## orthorhombic Pt8Cu3AgGa4 (Immm)
r2SCAN results
unit cell volume (Z = 2): 457.7 Å³

## orthorhombic MgCrO4 (Cmcm)
r2SCAN results
unit cell volume: 289.4 Å³
number of atoms in the cell: 24